Task: estimate the r2SCAN+U result for Co3OF5 in Pmn21.
Answer: conduction-band density-of-states effective mass 18 mₑ, electron effective density of states (Nc) at 300 K 1.8e+21 cm^-3, CB1–CB2 separation within the CBM spin channel 0.21 eV, mh* 19 mₑ, hole DOS effective mass 16 mₑ and VB effective density of states at 300 K 1.5e+21 cm^-3

Q: What does r2SCAN+rVV10 give for C4H9Br2NO2Pb2 in P-1?
A: The conduction-band density-of-states effective mass is 2.8 mₑ, the electron effective density of states (Nc) at 300 K is 1.2e+20 cm^-3, the energy difference between the first and second conduction bands is 0.11 eV, the mh* is 1.4 mₑ, the hole DOS effective mass is 1.3 mₑ and the VB effective density of states at 300 K is 3.6e+19 cm^-3.

Q: What does r2SCAN meta-GGA give for Y2Mo3O12 in Pba2?
A: The conduction-band density-of-states effective mass is 2.5 mₑ, the electron effective density of states (Nc) at 300 K is 1e+20 cm^-3, the energy difference between the first and second conduction bands is 0.03 eV, the hole DOS effective mass is 23 mₑ, the VB effective density of states at 300 K is 2.9e+21 cm^-3 and the energy separation ΔE to the next valence band is 0.00 eV.

Q: What does r2SCAN+rVV10 give for Tl3Y2NpTe6 in C2/m?
A: The conduction-band density-of-states effective mass is 2.8 mₑ, the electron effective density of states (Nc) at 300 K is 1.1e+20 cm^-3, the CB1–CB2 separation within the CBM spin channel is 0.10 eV, the mh* is 0.29 mₑ, the hole DOS effective mass is 0.28 mₑ and the VB effective density of states at 300 K is 3.8e+18 cm^-3.

Task: estimate the r2SCAN+rVV10 result for C14H14CdN2O5S2 in C2/c.
Answer: conduction-band density-of-states effective mass 2.9 mₑ, electron effective density of states (Nc) at 300 K 1.3e+20 cm^-3, energy difference between the first and second conduction bands 0.00 eV, mh* 11 mₑ, hole DOS effective mass 9.4 mₑ and VB effective density of states at 300 K 7.3e+20 cm^-3

Task: estimate the r2SCAN+rVV10 result for NaLuTe2 in P-3m1.
Answer: conduction-band density-of-states effective mass 2.5 mₑ, electron effective density of states (Nc) at 300 K 1e+20 cm^-3, energy difference between the first and second conduction bands 1.70 eV, mh* 0.47 mₑ, hole DOS effective mass 1.1 mₑ and VB effective density of states at 300 K 3e+19 cm^-3

Q: What does r2SCAN meta-GGA give for Bi4O7 in P-1?
A: The conduction-band density-of-states effective mass is 1.6 mₑ, the electron effective density of states (Nc) at 300 K is 4.9e+19 cm^-3, the energy difference between the first and second conduction bands is 0.90 eV, the mh* is 3.2 mₑ, the hole DOS effective mass is 6.4 mₑ and the VB effective density of states at 300 K is 4.1e+20 cm^-3.

Q: What does r2SCAN+U give for Ba2CeUO6 in I4/m?
A: The conduction-band density-of-states effective mass is 3.6 mₑ, the electron effective density of states (Nc) at 300 K is 1.7e+20 cm^-3, the CB1–CB2 separation within the CBM spin channel is 0.11 eV, the spin splitting between the conduction band edges is 0.11 eV, the hole DOS effective mass is 32 mₑ and the VB effective density of states at 300 K is 4.6e+21 cm^-3.

Q: What does r2SCAN+rVV10 give for TcC4H6S4 in C2/m?
A: The conduction-band density-of-states effective mass is 6.9 mₑ, the electron effective density of states (Nc) at 300 K is 4.5e+20 cm^-3, the energy difference between the first and second conduction bands is 0.34 eV, the mh* is 5.9 mₑ, the hole DOS effective mass is 8.1 mₑ and the VB effective density of states at 300 K is 5.8e+20 cm^-3.